Calculated properties

## Cs2NaLuH6 (Fm-3m)
PBE results
density: 3.99 g/cc
atomisation energy per atom: 2.31 eV per atom